Simulation summary

When HfZr<sub>3</sub>Pb<sub>2</sub>As<sub>2</sub> (P3m1, trigonal) is calculated with r²SCAN, the cell volume (8 atoms) is 182.1 Å³ and the volume per atom is 22.76 Å³.
When Ti<sub>2</sub>PtPd (Cmmm, orthorhombic) is calculated with PET-MAD-S 1.6 (machine-learned potential), the unit cell volume is 122.3 Å³ and the number of formula units Z is 2.